Task: estimate the r²SCAN+rVV10 with HSE06 band edges result for Ti_V in V2O3(SeO3)2 (P21/c, no. 14) (site 4e at 0.39 0.13 0.63, in the growth that favours it most).
Answer: formation energy with Fermi level at valence band top (charge +2) 0.41 eV, formation energy with Fermi level at valence band top (charge 0) 2.33 eV and formation energy with Fermi level at valence band top (charge -1) 3.32 eV

Q: What does r²SCAN with HSE06 band edges give for H_i in BaGeOF4 (Pbcm, no. 57) (in the growth that favours it most)?
A: The formation energy with Fermi level at valence band top (charge +1) is -1.97 eV and the formation energy with Fermi level at valence band top (charge -1) is 6.92 eV.

Q: What does r²SCAN with HSE06 band edges give for La_Ca in Ca2Zr3O8 (C2/m, no. 12) (in the growth that favours it most) (remark: further charges may be stable)?
A: The formation energy with Fermi level at valence band top (charge +1) is -4.57 eV.

Q: What does r²SCAN with HSE06 band edges give for Cu_Zn in stannite Cu2ZnGeS4 (in the growth that favours it most)?
A: The formation energy with Fermi level at valence band top (charge 0) is 0.73 eV and the formation energy with Fermi level at valence band top (charge -1) is 0.82 eV.

Q: What does r²SCAN with HSE06 band edges give for Bi_Ca in CaBi2Ta2O9 (Cmc21, no. 36) (in the growth that favours it most) (remark: further charges may be stable)?
A: The formation energy with Fermi level at valence band top (charge +1) is -2.58 eV.

Q: What does r²SCAN with HSE06 band edges give for La on Ca's site in Ca6GaN5 (P63/mcm) (in the growth that favours it most)?
A: The formation energy with Fermi level at valence band top (charge +1) is -1.36 eV and the formation energy with Fermi level at valence band top (charge 0) is 0.24 eV.

Q: What does r²SCAN+rVV10 with HSE06 band edges give for H_i in GaPoBr (P21/c, no. 14) (in the growth that favours it most)?
A: The formation energy with Fermi level at valence band top (charge +1) is 0.72 eV, the formation energy with Fermi level at valence band top (charge 0) is 2.16 eV and the formation energy with Fermi level at valence band top (charge -1) is 2.97 eV.

Task: estimate the r²SCAN with HSE06 band edges result for Al_Si in beta-SiB3 (site 8h at 0 0.15 0.0, in the growth that favours it most) (remark: further charges may be stable).
Answer: formation energy with Fermi level at valence band top (charge 0) 1.23 eV and formation energy with Fermi level at valence band top (charge -1) 2.45 eV

Task: estimate the r²SCAN+rVV10 with HSE06 band edges result for Si_Al in CuHg2AlSe4 (I-4, no. 82) (in the growth that favours it most).
Answer: formation energy with Fermi level at valence band top (charge +1) -0.46 eV and formation energy with Fermi level at valence band top (charge 0) 0.41 eV

Q: What does r²SCAN with HSE06 band edges give for Al_Be in BeZnGe2As4 (I-42m, no. 121) (in the growth that favours it most)?
A: The formation energy with Fermi level at valence band top (charge +1) is -0.06 eV and the formation energy with Fermi level at valence band top (charge 0) is 0.39 eV.

Q: What does r²SCAN with HSE06 band edges give for Y_Ca in CaY2O4 (Cmcm, no. 63) (in the growth that favours it most) (remark: further charges may be stable)?
A: The formation energy with Fermi level at valence band top (charge +1) is -4.54 eV and the formation energy with Fermi level at valence band top (charge 0) is 0.16 eV.

Task: estimate the r²SCAN+rVV10 with HSE06 band edges result for S_Se in MgGa2Se2S2 (R-3m, no. 166) (in the growth that favours it most) (remark: further charges may be stable).
Answer: formation energy with Fermi level at valence band top (charge 0) 0.06 eV

Task: estimate the r²SCAN with HSE06 band edges result for C_As in Ga4As3P (P-43m, no. 215) (in the growth that favours it most).
Answer: formation energy with Fermi level at valence band top (charge 0) 2.10 eV and formation energy with Fermi level at valence band top (charge -1) 2.14 eV

Q: What does r²SCAN with HSE06 band edges give for Si_P in CaCuP (P63/mmc, no. 194) (in the growth that favours it most) (remark: further charges may be stable)?
A: The formation energy with Fermi level at valence band top (charge -1) is 0.12 eV.

Q: What does r²SCAN with HSE06 band edges give for Sr on Ba's site in Ba2SrWO6 (R-3) (in the growth that favours it most)?
A: The formation energy with Fermi level at valence band top (charge +2) is -1.77 eV, the formation energy with Fermi level at valence band top (charge +1) is -0.70 eV and the formation energy with Fermi level at valence band top (charge 0) is 0.11 eV.

Task: estimate the r²SCAN with HSE06 band edges result for Se_i in Zn4SeS3 (P-43m, no. 215) (in the growth that favours it most).
Answer: formation energy with Fermi level at valence band top (charge +2) 1.75 eV and formation energy with Fermi level at valence band top (charge +1) 1.97 eV

Q: What does r²SCAN with HSE06 band edges give for Si on As's site in BaAs2O6 (C2/c) (site 4e at 0 0.53 0.25, in the growth that favours it most) (remark: further charges may be stable)?
A: The formation energy with Fermi level at valence band top (charge +1) is 2.78 eV, the formation energy with Fermi level at valence band top (charge 0) is 2.25 eV and the formation energy with Fermi level at valence band top (charge -1) is 3.73 eV.

Task: estimate the r²SCAN+rVV10 with HSE06 band edges result for In_Li in LiInSe2 (Pna21, no. 33) (in the growth that favours it most).
Answer: formation energy with Fermi level at valence band top (charge +2) -2.39 eV and formation energy with Fermi level at valence band top (charge 0) 1.46 eV

Task: estimate the r²SCAN with HSE06 band edges result for Co on Mg's site in Rb4Mg3H10 (Cmce) (site 4a at 0 0 0, in equilibrium with the phases into which the crystal would decompose) (remark: further charges may be stable).
Answer: formation energy with Fermi level at valence band top (charge +3) -4.09 eV, formation energy with Fermi level at valence band top (charge +1) -2.76 eV, formation energy with Fermi level at valence band top (charge 0) 0.49 eV and formation energy with Fermi level at valence band top (charge -1) 4.20 eV

Task: estimate the r²SCAN+rVV10 with HSE06 band edges result for N_S in AsSF (P21/m, no. 11) (in the growth that favours it most) (remark: further charges may be stable).
Answer: formation energy with Fermi level at valence band top (charge 0) 2.70 eV and formation energy with Fermi level at valence band top (charge -1) 4.27 eV

Q: What does r²SCAN with HSE06 band edges give for Si_B in RbZn4(BO3)3 (P2/c, no. 13) (site 4g at 0.19 0.15 0.95, in the growth that favours it most) (remark: further charges may be stable)?
A: The formation energy with Fermi level at valence band top (charge +1) is -1.81 eV and the formation energy with Fermi level at valence band top (charge -1) is 5.10 eV.

Task: estimate the r²SCAN+rVV10 with HSE06 band edges result for Ag_Cd in AgCd2AlTe4 (I-42m, no. 121) (in the growth that favours it most).
Answer: formation energy with Fermi level at valence band top (charge 0) 0.82 eV and formation energy with Fermi level at valence band top (charge -1) 0.96 eV

Q: What does r²SCAN with HSE06 band edges give for S_As in skutterudite CoAs3 (Im-3, no. 204) (in the growth that favours it most) (remark: further charges may be stable)?
A: The formation energy with Fermi level at valence band top (charge +1) is 0.68 eV and the formation energy with Fermi level at valence band top (charge 0) is 1.27 eV.

Q: What does r²SCAN+rVV10 with HSE06 band edges give for Sb_Se in CuP2Se (Pbca, no. 61) (in the growth that favours it most) (remark: further charges may be stable)?
A: The formation energy with Fermi level at valence band top (charge 0) is 2.06 eV and the formation energy with Fermi level at valence band top (charge -1) is 2.12 eV.

Task: estimate the r²SCAN with HSE06 band edges result for O vacancy in orthorhombic LaGaO3 (Pnma) (site 8d at 0.23 0.54 0.73, in the growth that favours it most) (remark: further charges may be stable).
Answer: formation energy with Fermi level at valence band top (charge +2) -4.75 eV, formation energy with Fermi level at valence band top (charge +1) -1.48 eV, formation energy with Fermi level at valence band top (charge 0) 1.93 eV, formation energy with Fermi level at valence band top (charge -1) 7.13 eV and formation energy with Fermi level at valence band top (charge -2) 12.27 eV

Task: estimate the r²SCAN with HSE06 band edges result for Cl_O in BaSb2O6 (P-31m, no. 162) (in the growth that favours it most).
Answer: formation energy with Fermi level at valence band top (charge +1) -1.44 eV and formation energy with Fermi level at valence band top (charge -1) 6.96 eV

Q: What does r²SCAN+rVV10 with HSE06 band edges give for N on O's site in BaSn2O2(OH)2 (P21/m) (site 2e at 0.79 0.25 0.71, in equilibrium with the phases into which the crystal would decompose) (remark: further charges may be stable)?
A: The formation energy with Fermi level at valence band top (charge +1) is 2.23 eV, the formation energy with Fermi level at valence band top (charge 0) is 1.94 eV and the formation energy with Fermi level at valence band top (charge -1) is 2.77 eV.

Q: What does r²SCAN with HSE06 band edges give for Mg_i in LiMg2RuH7 (P63/mmc, no. 194) (in equilibrium with the phases into which the crystal would decompose) (remark: further charges may be stable)?
A: The formation energy with Fermi level at valence band top (charge +1) is -1.77 eV and the formation energy with Fermi level at valence band top (charge 0) is 1.89 eV.

Q: What does r²SCAN+rVV10 with HSE06 band edges give for Mo_i in Cu2MoS4 (P-42m, no. 111) (in the growth that favours it most)?
A: The formation energy with Fermi level at valence band top (charge 0) is 4.51 eV, the formation energy with Fermi level at valence band top (charge -1) is 6.28 eV and the formation energy with Fermi level at valence band top (charge -2) is 8.85 eV.

Q: What does r²SCAN+rVV10 with HSE06 band edges give for H_i in InAl2Sb3 (Cc, no. 9) (in the growth that favours it most)?
A: The formation energy with Fermi level at valence band top (charge +1) is 1.39 eV and the formation energy with Fermi level at valence band top (charge -1) is 2.46 eV.

Q: What does r²SCAN+rVV10 with HSE06 band edges give for Cl on S's site in alpha-SnS (Pnma) (in the growth that favours it most) (remark: further charges may be stable)?
A: The formation energy with Fermi level at valence band top (charge +1) is -0.20 eV and the formation energy with Fermi level at valence band top (charge 0) is 0.98 eV.

Task: estimate the r²SCAN with HSE06 band edges result for As_i in chalcopyrite BeSnAs2 (I-42d, no. 122) (in the growth that favours it most).
Answer: formation energy with Fermi level at valence band top (charge +3) 3.48 eV, formation energy with Fermi level at valence band top (charge +2) 3.14 eV, formation energy with Fermi level at valence band top (charge +1) 3.16 eV, formation energy with Fermi level at valence band top (charge 0) 3.41 eV, formation energy with Fermi level at valence band top (charge -1) 4.08 eV and formation energy with Fermi level at valence band top (charge -3) 7.56 eV